Simulation summary

crystal  method  Ev(film) - Ev(substrate) [eV]  Ec(film) - Ec(substrate) [eV]
Pa-3 MgTe2(110) on P-4m2 Ga2AsP(100) [zincblende (110)]  r2SCAN+rVV10 with HSE06 band edges  -0.29  -0.31